DFT results

compound	symmetry	theory	remark	result
CaMgO$_2$ (calcium magnesium dioxide)	Imma	rigid-ion Morse (force field)	-	unit cell volume 376.5 Å³; number of atoms in the cell 32
RuTh$_3$Sb$_3$	I-4m2	DFT-LDA	-	unit cell volume (14 atoms) 394.0 Å³; volume per atom 28.14 Å³
Cu$_5$Si (pentacopper silicide)	P-62m	PET-OMat-S (machine-learned potential)	-	unit cell volume (6 atoms) 71.06 Å³
inverse spinel Cd2SnO4	Imma	DFT (PBEsol)	-	unit cell volume (28 atoms) 393.8 Å³
PdFr$_2$H$_4$	P4$_2$/mnm	r²SCAN+rVV10	-	unit cell volume 346.9 Å³; number of formula units Z 2; volume per atom 24.78 Å³
Ti5Ga2Te2	Cmce	r2SCAN meta-GGA	-	unit cell volume (Z = 4) 658.8 Å³; volume per atom 18.30 Å³
In3BP3Sb	Amm2	AM05	-	unit cell volume 374.5 Å³; number of atoms in the cell 16
Al$_3$PtRu$_2$Th$_3$	P-62m	r2SCAN meta-GGA	-	unit cell volume 184.2 Å³; number of atoms in the cell 9
AcPbO$_2$I	P2$_1$/m	r²SCAN+rVV10	-	unit cell volume (Z = 2) 269.3 Å³
Al$_2$Os$_3$Ge$_3$	P-1	r2SCAN meta-GGA	-	unit cell volume 242.2 Å³; number of atoms in the cell 16
Pt$_2$TaS$_5$Te	Cm	r²SCAN+D3(BJ)-ATM	-	unit cell volume (18 atoms) 377.2 Å³
Bi$_3$SnNa	R3m	r²SCAN+rVV10	-	unit cell volume (hexagonal axes, Z = 3) 497.6 Å³
In$_2$CaAs$_2$	P6$_3$/mmc	r²SCAN+rVV10	-	unit cell volume (Z = 2) 264.6 Å³
MnCo4Te6	R-3	PET-OMat-S (machine-learned potential)	not the ground state	unit cell volume (hexagonal axes) 649.6 Å³; number of atoms in the cell 33
Ir$_3$Ru	Cmmm	PET-MAD-S 1.6 (machine-learned potential)	-	unit cell volume 112.7 Å³; number of formula units Z 2
In$_3$Pd$_2$	P-3m1	optB88-vdW	-	unit cell volume 105.0 Å³; number of formula units Z 1